Calculated properties

| Crystal | Space group | Functional | Result |
|---|---|---|---|
| cubic Au3Cu | Pm-3m, cubic | GGA-PBEsol | cell volume 62.77 Å³; number of formula units Z 1; volume per atom 15.69 Å³ |
| LaFeGe | P4/nmm | GGA-PBEsol | cell volume (Z = 2) 118.9 Å³ |